Calculated properties

BaCo₆As₄ (I4/mmm); r2SCAN meta-GGA; shear modulus 65.8 GPa; Young's modulus E 167 GPa; Poisson's ratio ν 0.27; D_calc 7.67 g/cm³; bulk modulus (K) 120 GPa; A^U 0.19
Mg2Si2AsP3 (C2); r2SCAN+rVV10; shear modulus 35 GPa; Young's modulus E 92 GPa
Ta₈WRe₃Au₁₂ (P4/mmm); r2SCAN meta-GGA; shear modulus 64 GPa; Young's modulus E 175 GPa
RbLi₂TaSi₄O₁₂ (C2); r2SCAN meta-GGA; shear modulus 42 GPa; Young's modulus E 105 GPa
Sc6Ge2PSe3 (C2/m); r2SCAN meta-GGA; shear modulus 57.4 GPa; Young's modulus E 141 GPa; Poisson's ratio ν 0.22; D_calc 4.62 g/cm³; bulk modulus (K) 85.2 GPa; A^U 0.31
GaSiP₃ (Pnma); r2SCAN meta-GGA; shear modulus 56.0 GPa; Young's modulus E 136 GPa; Poisson's ratio ν 0.22; D_calc 3.47 g/cm³; bulk modulus (K) 77.1 GPa; A^U 0.38
Pd₃Pb (Pm3̄m); r2SCAN meta-GGA; shear modulus 49.8 GPa; Young's modulus E 134 GPa; Poisson's ratio ν 0.35; D_calc 13 g/cm³; bulk modulus (K) 146 GPa; A^U 0.26; vs experiment: density = 13.32 g/cm³ (zvyagintsevite)
HgZnS2 (Cm); r2SCAN meta-GGA; shear modulus 23.2 GPa; Young's modulus E 62.5 GPa; Poisson's ratio ν 0.35; D_calc 6.09 g/cm³; bulk modulus (K) 67.4 GPa; A^U 1.0